DFT results

Calculations on hexagonal YRh$_{6}$Ge$_{3}$Si (P$\bar{6}$m2) with DFT (r2SCAN) yield an interband ε2 (0.5 eV) of 39, an interband ε2 (0.75 eV) of 38, an interband ε2 (1 eV) of 36, an interband ε2 (1.25 eV) of 29, an interband ε2 (1.5 eV) of 28 and an interband ε2 (2 eV) of 21.
Calculations on monoclinic NaCuZrTe$_{2}$S (C2/m) with DFT (r2SCAN) yield an interband ε2 (0.5 eV) of 2.8, an interband ε2 (0.75 eV) of 2.6, an interband ε2 (1 eV) of 3.7, an interband ε2 (1.25 eV) of 3.7, an interband ε2 (1.5 eV) of 7.6 and an interband ε2 (2 eV) of 11.
With DFT (r2SCAN), we obtain for monoclinic ZnInAl (P2$_{1}$/m) an interband ε2 (3 eV) of 11 and an interband ε2 (5 eV) of 1.9.
With DFT (r2SCAN), we obtain for rhombohedral Mg$_{4}$Pd$_{2}$Ag (R$\bar{3}$m) an interband ε2 (0.5 eV) of 81, an interband ε2 (0.75 eV) of 66, an interband ε2 (1 eV) of 38, an interband ε2 (1.25 eV) of 24, an interband ε2 (1.5 eV) of 14 and an interband ε2 (2 eV) of 7.3.